First-principles data

orthorhombic Nb1 O4 Sc1 (Cmmm)
functional: GGA-PBE
unit-cell volume: 145.4 Å³
number of formula units Z: 2

cubic K1 N2 Ta1 (Fd-3m)
functional: r2SCAN+rVV10
unit-cell volume: 690.2 Å³
number of atoms in the cell: 32
volume per atom: 21.57 Å³

monoclinic Ge3 Ni4 Si1 Ti4 (Pm)
functional: SevenNet-l3i5 (machine-learned potential)
unit-cell volume: 165.9 Å³
number of formula units Z: 1
volume per atom: 13.83 Å³

CaAu2S2 (I41/amd)
functional: r2SCAN meta-GGA
unit-cell volume (Z = 4): 446.6 Å³

rhombohedral K1 Pt4 Th1 (R32)
functional: r2SCAN meta-GGA
unit-cell volume (hexagonal axes): 1283 Å³
number of formula units Z: 9
volume per atom: 23.76 Å³

1T-TiTe2
functional: r2SCANh
unit-cell volume (3 atoms): 86.91 Å³
volume per atom: 28.97 Å³

orthorhombic C2 Cr2 Mn1 (Pnma)
functional: r2SCAN meta-GGA
unit-cell volume (20 atoms): 181.0 Å³

trigonal Pt1 Te6 Ti2 (P-31m)
functional: r2SCAN+rVV10
unit-cell volume (Z = 1): 253.3 Å³

triclinic O5 Ta2 (P-1)
functional: r2SCAN meta-GGA
unit-cell volume: 96.67 Å³
number of atoms in the cell: 7

orthorhombic ordered Sc0.8Ga0.2N (Immm)
functional: r2SCAN meta-GGA
unit-cell volume (20 atoms): 222.1 Å³

tetragonal Ag1 Cd1 Li1 S4 Si1 (I-4)
functional: BLYP
unit-cell volume: 373.6 Å³
number of atoms in the cell: 16

hexagonal O1 Zn1 (P63mc)
functional: SevenNet-l3i5 (machine-learned potential)
unit-cell volume: 99.22 Å³
number of atoms in the cell: 8
volume per atom: 12.40 Å³